Computed values

Al5C3N (space group P63/mmc), Ni on Al's site, site 4f at 1/3 2/3 0.05 | r2SCAN with HSE06 band edges | zero-phonon line (ZPL) for electron capture at q = 0 1.52 eV | Franck–Condon shift for electron capture at charge 0 0.83 eV | avg. phonon energy (e⁻ capture at q = 0) 58 meV | Huang–Rhys factor (lower bound) for electron capture in the 0 charge state 14.3 | classical CC-diagram barrier to nonradiative electron trapping by a defect of charge 0 0.14 eV | luminescence peak if a centre of charge 0 captures an electron radiatively 0.69 eV
Ba3Bi2(PO4)4 (space group C2/c), Pb incorporated on the Bi sublattice, at the allowed chemical potentials that minimize its formation energy | r2SCAN with HSE06 band edges | defect formation energy at mid-gap -0.42 eV
LaScS3 (space group Pnma), T/K = 600 | DFT-r2SCAN | median free path ℓ of the phonons that carry heat 6.1 nm | v_median of heat-carrying phonons 2.5 km s⁻¹ | median lifetime of heat-carrying phonons 2.4 ps
CeHfSbO6 (space group P-31c), temperature: 300 | DFT-r2SCAN | four-phonon contribution to the total scattering rate of heat-carrying phonons at 300 K (BTE, r2SCAN) 4.1 % | Λ50 at 300 K (phonon BTE, r2SCAN) 41.7 nm
WTe2 (space group Pmn21), sheet, 1 layer | r2SCAN+rVV10 | energy of cleavage 0.34 J m-2
TiFePt6 (space group P4/mmm) | DFT-r2SCAN | Ti 3d partial density of states at the Fermi level per eV per Ti atom 0.16 | Fe 3d partial density of states at the Fermi level per eV per Fe atom 0.28 | Pt 5d partial density of states at the Fermi level per eV per Pt atom 0.53
La2Cu2Al (space group C2/c) | DFT-r2SCAN | Re εr at 633 nm wavelength -9.8 | imaginary relative permittivity (2nk) at 633 nm 20
PbMnF6 (space group Fm-3m) | DFT-HSE06 | max. abs. magnetic moment per Mn atom (within atomic spheres) 2.57 μB
CrTi3N4 (space group Pm-3m), double counting: following, bands: r2scan, kelvin: 600 | r2SCAN+DMFT at 600 K | magnetic-ion contribution to the states at the poorer edge of the DMFT gap (0 if there is no gap or a wide band sets it) 0.00 %
Ta2WMoP4 (space group P-6m2), Nb incorporated on the Ta sublattice, 1 of 8 replaced | DFT-r2SCAN | lattice constant a 3.273 Å | unit-cell edge length c 13.01 Å | mean dopant–neighbour distance over the 6 closest atoms 2.524 Å | change in cell volume per atom 0.072 %
LiZn2GaS4 (space group I-42m) | DFT-r2SCAN | cell volume per atom 19.7 Å^3/atom
IrRhCoAl3(110) surface (space group P4mm), slab thickness = 6.2 Å | DFT-PBEsol | E_surf 2.28 J m-2
HfAu8 (space group I4/mmm) | DFT-r2SCAN | 400–700 nm absorption cross section per volume of a sphere in water in the small-particle limit 19 μm²/μm³ | 700–1350 nm absorption cross section per volume of a sphere in water in the small-particle limit 4.6 μm²/μm³
TaTc(211) surface (space group Pm-3m) | DFT-r2SCAN | workfunction 3.90 eV
Cu2GeS3 (space group Imm2), -1.5% uniaxial deformation along [010] | DFT-r2SCAN | lowest zone-center optical phonon frequency (negative if imaginary) 68.25 cm⁻¹
Cu2GaAlO4 (space group Pc) | DFT-HSE06 | formation enthalpy -1.67 eV atom⁻¹
ScWN3 (space group R3c) | DFT-r2SCAN | cell volume per atom 11.6 Å^3/atom
Nb3C2(102) surface (space group Fddd) | DFT-r2SCAN | E_surf 2.47 J m-2
Ca4ZnTe4S (space group Immm) | PET-MAD-S 1.6 (machine-learned potential) (remark: without LO-TO splitting) | ω_max(Γ) 266 cm⁻¹
BaSr5Mg4 (space group P4/mmm) | DFT-r2SCAN | B0 16 GPa
B2O3-II, Cl incorporated on the O sublattice, Wyckoff site 4a, (x, y, z) = (0, 0.25, 0.93), atomic chemical potentials minimizing the defect formation energy | r2SCAN with HSE06 band edges (remark: further charges may be stable) | defect formation energy at mid-gap 3.49 eV
LaMnAl4 (space group Pmma) | DFT-r2SCAN | ⟨V_Bader⟩(La) 23.1 Å³ | ⟨V_Bader⟩(Mn) 25.8 Å³ | ⟨V_Bader⟩(Al) 16.1 Å³
C9H11Cd2NO13 (space group P-1) | DFT-HSE06 | calculated minimum direct band gap 4.48 eV | bandgap calculated with spin–orbit coupling (SOC) 4.34 eV
C2/m In2Ge2O7(010) with a Fm-3m Au(111) overlayer | r2SCAN+rVV10 with HSE06 band edges (remark: this method failed a lab check: a barrier's change between two metals on one substrate) | electron injection barrier 1.01 eV | hole injection barrier 2.86 eV